{"formula": "cubic GaP", "case": "N_P-V_Ga associate", "xc": "HSE06 hybrid DFT", "remark": "N_P–v_Ga can rearrange into a lower defect", "net spin moment (charge 0) [μB]": 3, "net spin moment (charge -1) [μB]": 2, "net spin moment (charge -2) [μB]": 1, "net spin moment (charge -3) [μB]": 0}